tetragonal CdO2Pb (P4mm) / vdW-DF-C09 / unit-cell volume (12 atoms): 200.4 Å³ / volume per atom: 16.70 Å³
rhombohedral Mg3Se4Zn (R-3m) / MACE-MPA-0 (machine-learned potential) / unit cell volume (hexagonal axes): 490.6 Å³ / number of formula units Z: 3 / volume per atom: 20.44 Å³
Ti2InSi (P4/mmm) / PET-OMat-S (machine-learned potential) / unit cell volume (Z = 1): 67.80 Å³
monoclinic GaInN4Sc2 (P2/m) / r2SCAN / volume of the conventional unit cell (8 atoms): 90.37 Å³
orthorhombic FeMgO4Rh (Imma) / r²SCAN+U / conventional cell volume: 299.0 Å³ / number of formula units Z: 4 / volume per atom: 10.68 Å³
trigonal Al3C4Si2Ti3 (P-3m1) / HSE06 / volume of the conventional unit cell (12 atoms): 141.7 Å³
hexagonal BaBe5 (P6/mmm) / PBEsol / cell volume (Z = 1): 83.04 Å³
monoclinic InNb2O8Sc (P2) / PET-OMAD-S (machine-learned potential) / volume of the conventional unit cell: 141.6 Å³ / number of formula units Z: 1
tetragonal CoNi6Pt (P4/mmm) / EAM (force field) / conventional cell volume (Z = 1): 89.37 Å³
cubic ClO4Rb (F-43m) / PBE / cell volume (24 atoms): 481.7 Å³
orthorhombic Cu2LiNaS2 (Imm2) / PET-OMat-S+D3(BJ) (machine-learned potential) / unit cell volume: 365.5 Å³ / number of formula units Z: 4
monoclinic As4BaCu9Mn (C2/m) / PBE / volume of the unit cell: 957.6 Å³ / number of atoms in the cell: 60 / volume per atom: 15.96 Å³
1T-S2Sn / PET-MAD-S 1.6+D3(BJ) (machine-learned potential) / unit cell volume (3 atoms): 68.66 Å³
La6AsP3Se2 (C2) / r2SCAN / conventional cell volume (Z = 2): 681.0 Å³
VCr2 (I4/mmm) / r2SCAN / unit cell volume (Z = 2): 76.44 Å³
TiS3 (P21/m) / vdW-DF-cx / unit cell volume (Z = 2): 144.2 Å³ / volume per atom: 18.03 Å³